MACE-MPA-0 (machine-learned potential) predicts that Ir5Ce [P6/mmm] has a volume of the conventional unit cell of 106.3 Å³ and a number of formula units Z of 1.